| crystal | space group | case | theory | remark | result |
|---|---|---|---|---|---|
| silicon nitride | P63/m | O diffusing interstitially, β-phase, -2 charge state | HSE06 | - | migration barrier (along [0 0 1]) 0.57 eV |
| P42/mnm GeO2(110) on P63/mmc WS2(0001) | - | - | r2SCAN+rVV10 | - | work of separation 0.34 J/m²; shortest distance across 2.98 Å; interface dipole 0.05 eV |
| InPtYb | P-62m | - | r2SCAN | - | interband ε2 (0.5 eV) 90; interband ε2 (0.75 eV) 73; interband ε2 (1 eV) 47; interband ε2 (1.25 eV) 27; interband ε2 (1.5 eV) 18; interband ε2 (2 eV) 14 |
| W2Bi4TeO15 | P1 | neutral V(O) center, μ_O at the O-rich limit | r2SCAN+U | - | defect formation energy 1.88 eV |
| GeTeSeS glass (atomic ratio Ge:Te:Se:S = 32:50:13:5) | - | - | r2SCAN+rVV10 | a learned potential made the glass | harmonic heat capacity (500 K) 0.248 J/(g K); harmonic heat capacity (600 K) 0.249 J/(g K) |
| Cu2Ag3La2 | C2/m | In(Ag) center (11-fold site), 1 out of 12 | MS-PBEl | - | density of states within about 0.4 eV of the Fermi level 0.584 states/eV per atom |
| InLuTe2 | R3m | - | HSE06 | doubtful: it includes the strain energy of another functional's geometry | energy of formation -1.07 eV per atom |
| PtBaF | R-3m | - | r2SCAN with spin–orbit coupling | The undoped crystal's own electrons and holes change the coefficient by 10 μV/K or more up to 10¹⁹ per cm³ at 600 K and up to 10²⁰ at 900 K, and the second set's often at heavier doping and lower temperature too. Those values, of which some even have their sign reversed, hang on the gap, and on giving electrons and holes the same relaxation time. r2SCAN usually makes a gap too narrow. HSE06 gives these bands a gap of 0.75 eV | undoped carriers of each sign (300 K) 4.7e+15 per cm³; undoped carriers of each sign (600 K) 1.4e+18 per cm³; undoped carriers of each sign (900 K) 1.1e+19 per cm³ |